Computed values

1. intermetallic CoAgCu₂ [R3m]: r²SCAN unit-cell volume (hexagonal axes) 155.7 Å³, number of atoms in the cell 12
2. barium europium titanium oxide BaEu₃Ti₄O₁₀ [I4/mmm]: MACE-MPA-0 (machine-learned potential) unit-cell volume (36 atoms) 499.5 Å³